| Formula | Space group | System | Functional | Remark | Result |
|---|---|---|---|---|---|
| Mg4TiN4 | P-1, #2 | H_i, in the growth environment that most promotes this defect | r2SCAN with HSE06 band edges | - | formation energy with Fermi level in mid gap 0.27 eV |
| UOCl4 | I4/m | - | r2SCAN+rVV10 | - | shear modulus 13.1 GPa; Young's modulus 32.6 GPa; Poisson ratio 0.25; density 4.17 g/cm³; hydrostatic bulk modulus 12.0 GPa; universal anisotropy index 12 |
| Zr2BCl2 | R-3m, #166 | - | r2SCAN+rVV10 | - | permittivity at 633 nm (ε1) 2.7; permittivity at 633 nm (ε2) 5.1 |
| Lu2Ru2O7(100) surface | Fd-3m, #227 | terminated by half a plane of Lu2Ru2 over O, from the bulk band edges | r²SCAN | - | surface electron affinity 3.45 eV |
| shandite Co3InSnS2 | - | at T = 600 K | r²SCAN | - | lattice thermal conductivity (a) 3.0 W/(m K); lattice thermal conductivity (b) 3.0 W/(m K); lattice thermal conductivity (c) 1.7 W/(m K) |
| C6H12O2N2 | P-1, #2 | - | r2SCAN+rVV10 | - | formation energy -0.40 eV/atom |
| Fe2TiIn | P4/mmm, #123 | - | r²SCAN | - | electrons per atom (filled shells, Fe 3d) 6.7; band centre from the Fermi level (filled shells, Fe 3d) -2.68 eV; electrons per atom (filled shells, Ti 3d) 2.9; band centre from the Fermi level (filled shells, Ti 3d) -1.89 eV; electrons per atom (filled shells, In 5s) 1.2; band centre from the Fermi level (filled shells, In 5s) -6.66 eV |
| zinc-blende InP | F-43m | N on P's site next to O on P's site | HSE06 | - | net spin moment (charge +1) 0 μB; net spin moment (charge 0) 1 μB; net spin moment (charge -1) 0 μB |
| MoAg4 | I4/mmm, #139 | at the lattice parameters of MoPt4 | PBEsol+D3(BJ)-ATM | doubtful | density of states within about 0.2 eV of the Fermi level 0.397 states/eV per atom |
| Ag5PSe6 | C2/m, #12 | - | r²SCAN | - | plasma frequency 2.69 eV; rms Fermi velocity 3.68 ×10⁵ m/s; resistivity times mean free path 26.5 ×10⁻¹⁶ Ω m²; lowest plasma frequency 2.36 eV; highest plasma frequency 3.01 eV; resistivity times mean free path along best axis 21.5 ×10⁻¹⁶ Ω m² |
| gold(I) fluoride | Pnma, #62 | at T = 300 K | r2SCAN+rVV10 | - | median speed (heat carriers along the best direction) 1.8 km/s; median lifetime (heat carriers along the best direction) 12 ps |
| YAuZn3 | P21/m, #11 | - | r²SCAN | - | interband ε2 (3 eV) 11; interband ε2 (5 eV) 6.1 |
| HfCoNiSi2 | Cccm, #66 | (001) biaxial strain, ε = +2.4% | SCAN | - | calculated band gap 0.00 eV |
| Zr3RuZn2 | P4/mmm, #123 | - | r²SCAN | - | bulk modulus 135 GPa |
| CuAu-type InGaAs2 | - | Si_Ga–H_i, modeled as an ordered alloy | HSE06 | Si_Ga–H_i(+2) can rearrange into a lower defect | binding energy (positive if they attract) (Fermi level at the valence band's top) -0.20 eV |
| YSc2GaC | P4/mmm, #123 | - | WC | - | calculated band gap 0.00 eV |
| MgMnRu2 | P4/mmm, #123 | - | r²SCAN | - | interband ε2 (0.5 eV) 38; interband ε2 (0.75 eV) 42; interband ε2 (1 eV) 42; interband ε2 (1.25 eV) 47; interband ε2 (1.5 eV) 37; interband ε2 (2 eV) 32 |
| BaCu2SiTe4 | P3121, #152 | temperature: 300 | Boltzmann equation in PET-MAD, on a structure that the potential relaxed and DFT didn't | - | mean lattice thermal conductivity at 300 K by the Boltzmann equation in a learned potential 1.11 W/(m K); lattice thermal conductivity in its best direction at 300 K by the Boltzmann equation in a learned potential 1.17 W/(m K); lattice thermal conductivity in its worst direction at 300 K by the Boltzmann equation in a learned potential 1.08 W/(m K); ratio of the best direction's lattice thermal conductivity to the worst's at 300 K by the Boltzmann equation in a learned potential 1.08; mean lattice thermal conductivity with one isotope of each element at 300 K by the Boltzmann equation in a learned potential 1.13 W/(m K); mean width of the phonons, as a share of their frequency, at 300 K by the Boltzmann equation in a learned potential 2.42 % |
| aluminum tantalate | Pbcn, #60 | F_O, Wyckoff position 8d at (0.23, 0.19, 0.08) | r2SCAN with HSE06 band edges | further charges may be stable | emission width at 300 K (hole capture at charge 0) 0.69 eV |
| RbY2TlSe4 | P-6m2 | +2% biaxial strain in the (11-20) plane | LDA | - | calculated smallest direct gap 2.239 eV |
| NiAu4In | P4/mmm | - | r2SCAN+rVV10 | - | volume 16.7 Å³/atom |
| Hf4ZnC3 | P63/mmc, #194 | - | r²SCAN | - | electrons per atom (filled shells, Hf 5d) 2.9; electrons per atom (filled shells, Zn 3d) 9.9; band centre from the Fermi level (filled shells, Zn 3d) -6.82 eV; electrons per atom (filled shells, C 2p) 3.4; band centre from the Fermi level (filled shells, C 2p) -3.26 eV |
| Au2WS4 | I-42m, #121 | - | HSE06 | - | calculated smallest direct gap 1.791 eV |
| Ru2PdGa3(001) surface | Cmmm, #65 | terminated by half a plane of Ga over Ru2Pd | r²SCAN | - | surface energy 2.09 J/m2 |